compound  space group  theory  result
beta-molybdenum digermanide  I4/mmm, tetragonal  SevenNet-l3i5 (machine-learned potential)  volume of the unit cell (6 atoms) 92.56 Å³
gold monoiodide  P4_2/ncm, tetragonal  optB86b-vdW  cell volume 255.6 Å³; number of formula units Z 4
C2Ca3Hg  P4/mmm, tetragonal  DFT (r2SCAN)  cell volume (Z = 1) 137.0 Å³
C2MgSc2  P-3m1, trigonal  PET-OMAD-S (machine-learned potential)  conventional cell volume 65.74 Å³; number of formula units Z 1